Q: What does r²SCAN+rVV10 give for Cs3NpPu3Te8 (R-3m)?
A: The conventional cell volume (hexagonal axes, 45 atoms) is 1919 Å³ and the volume per atom is 42.64 Å³.

Task: estimate the revPBE result for CoFe (Cmmm).
Answer: conventional cell volume 47.21 Å³ and number of formula units Z 2

Task: estimate the PBE result for δ-Pd2Al3.
Answer: conventional cell volume (5 atoms) 81.26 Å³

Q: What does r²SCAN give for taaffeite (Mg3BeAl8O16)?
A: The conventional cell volume is 511.8 Å³, the number of formula units Z is 2 and the volume per atom is 9.140 Å³.